First-principles data

At the r²SCAN+U level, La₂NiPtO₆ [P2₁/c] shows a cell volume V of 249.8 Å³ and a number of formula units Z of 2.
According to GGA-PBE, TiNbCAs [P4/mmm] has a cell volume V of 57.75 Å³ and a number of formula units Z of 1.
At the PET-OMAD-S (machine-learned potential) level, Zr₂Al₃ [Fdd2] shows a cell volume V of 731.4 Å³, a number of atoms in the cell of 40 and a volume per atom of 18.29 Å³.
At the PBE+U level, FeCrAsO5 [C2/c] shows a cell volume V of 395.2 Å³ and a number of atoms in the cell of 32.
According to MACE-MPA-0 (machine-learned potential), Sc₈Ni₆InSn [P2/m] has a cell volume V of 281.1 Å³ and a number of formula units Z of 1.
At the PET-OMat-S (machine-learned potential) level, zinc-blende BN shows a cell volume V (Z = 4) of 47.53 Å³.
According to r²SCAN, TiW₂Mn₂ [R-3m] has a cell volume V (hexagonal axes) of 217.7 Å³ and a number of atoms in the cell of 15.
According to PET-OMAD-S (machine-learned potential), Cs2AgBiBr6 [Fm-3m] has a cell volume V of 1400 Å³, a number of atoms in the cell of 40 and a volume per atom of 35.00 Å³.
At the r²SCANh level, AlTa2O6 [P21/c] shows a cell volume V (36 atoms) of 383.8 Å³.
At the PET-MAD-S 1.6 (machine-learned potential) level, Ru3In2B2 [Cmmm] shows a cell volume V (Z = 2) of 183.9 Å³.
According to rVV10, Tl₃TeI [C2/m] has a cell volume V (20 atoms) of 778.5 Å³.
According to GGA-PBEsol, anatase TiO2 [I41/amd] has a cell volume V (Z = 4) of 136.2 Å³.
According to LDA, PbF2 [Fm-3m] has a cell volume V (12 atoms) of 195.1 Å³.
According to BEEF-vdW, LaNb₂Ru₃ [P4/mmm] has a cell volume V (Z = 1) of 109.7 Å³ and a volume per atom of 18.28 Å³.
At the r²SCAN+rVV10 level, TlGe₃SbTe₅ [R3m] shows a cell volume V (hexagonal axes, Z = 3) of 879.9 Å³ and a volume per atom of 29.33 Å³.
According to MACE-MPA-0 (machine-learned potential), CoMn [R-3m] has a cell volume V (hexagonal axes, 6 atoms) of 64.36 Å³.
According to r²SCAN, Rh₄NiAu [P4/mmm] has a cell volume V (Z = 1) of 83.12 Å³.
At the rev-vdW-DF2 level, rock-salt TaC [Fm-3m] shows a cell volume V (8 atoms) of 88.79 Å³ and a volume per atom of 11.10 Å³.
At the LDA level, GaAl4N2As3 [I-4m2] shows a cell volume V of 328.6 Å³ and a number of formula units Z of 2.
According to vdW-DF2, matlockite-type BaFCl [P4/nmm] has a cell volume V of 149.9 Å³ and a number of atoms in the cell of 6.
According to r²SCAN, TlTiO(PO4) [Pna21] has a cell volume V (64 atoms) of 889.6 Å³ and a volume per atom of 13.90 Å³.
At the r²SCAN level, PtSe [P42/m] shows a cell volume V (Z = 8) of 317.6 Å³.
According to r²SCAN, RbB₂PO₆ [I-42d] has a cell volume V (160 atoms) of 1805 Å³.
According to GGA-PBEsol, TaNiSi [P-62m] has a cell volume V of 119.0 Å³ and a number of atoms in the cell of 9.
At the r²SCAN+D3(BJ) level, ZnSe [P6₃/mmc] shows a cell volume V (Z = 2) of 74.26 Å³.
At the r²SCAN+D3(BJ)+SOC level, SrMg [Pm-3m] shows a cell volume V of 72.17 Å³ and a number of formula units Z of 1.
At the PET-OMat-S (machine-learned potential) level, Co₃Cu₃Sn₂ [Pmmm] shows a cell volume V of 108.3 Å³, a number of atoms in the cell of 8 and a volume per atom of 13.54 Å³.
At the GGA-PBEsol level, Co₂Pd₃ [R-3m] shows a cell volume V (hexagonal axes) of 196.5 Å³ and a number of atoms in the cell of 15.
At the PET-MAD-S 1.6+D3(BJ) (machine-learned potential) level, Al₄TeSe₂S [P3m1] shows a cell volume V of 203.6 Å³ and a number of formula units Z of 1.
According to r²SCAN, Sc₄YAlN₆ [C2] has a cell volume V (24 atoms) of 275.9 Å³ and a volume per atom of 11.50 Å³.
At the r²SCAN level, PdPt2Au9 [P4/mmm] shows a cell volume V of 202.7 Å³ and a number of formula units Z of 1.
According to MACE-MPA-0 (machine-learned potential), Cs₂PdH₆ [Fm-3m] has a cell volume V (Z = 4) of 723.0 Å³.